Calculated properties

Q: What does HSE give for conduction-band electrons in NdRh3C (Pm-3m)?
A: The Seebeck coefficient at 900 K (doping 1e+18 per cm³) is -9 μV/K, the Seebeck coefficient at 900 K (doping 1e+19 per cm³) is -9 μV/K, the Seebeck coefficient at 900 K (doping 1e+20 per cm³) is -10 μV/K and the Seebeck coefficient at 900 K (doping 1e+21 per cm³) is -15 μV/K.

Task: estimate the r²SCAN result for Hf2GaC (R3m).
Answer: colour CIELAB (L*) 72, colour CIELAB (a*) 4, colour CIELAB (b*) 3 and colour CIELAB (C*) 5

Q: What does optB86b-vdW give for ordered Sn0.5Ge0.5Te (Pmn2_1)?
A: The formation energy is -0.15 eV per atom.

Task: estimate the GGA-PBEsol result for In2O3 (indium(III) oxide) (C2/m) ([100] axis strained uniaxially by -1.5%).
Answer: lowest optical phonon at the zone centre (negative if imaginary) 61.00 cm⁻¹

Q: What does HSE give for a vacancy on the zinc sublattice in wurtzite-derived zinc silicon nitride (remark: further charges may be stable)?
A: The zero phonon line (electron capture at charge -1) is 3.26 eV, the relaxation energy (electron capture at charge -1) is 0.81 eV, the mean phonon energy (electron capture at charge -1) is 83 meV, the lower bound on the Huang Rhys factor (electron capture at charge -1) is 9.7, the classical barrier to nonradiative capture (electron capture at charge -1) is 1.85 eV and the emission peak if radiative (electron capture at charge -1) is 2.45 eV.

Task: estimate the HSE result for weberite-type Y3TaO7 (C222_1).
Answer: formation energy -3.57 eV per atom

Task: estimate the r2SCAN shifted to the HSE06 gap result for Sr2Pb2Cu3CmO8 (P2/m).
Answer: refractive index at 589 nm (at 8° from c) 2.60, refractive index at 589 nm (along b) 2.79 and refractive index at 589 nm (nearly perpendicular to the bc plane) 2.79

When CaMg(CO3)2 (R-3) is measured, the formation enthalpy is -558.8 kcal/mol, or -2.423 eV/atom (298 K).
Q: What does rVV10 give for dolomite (calcium magnesium carbonate)?
A: The formation energy is -2.30 eV per atom.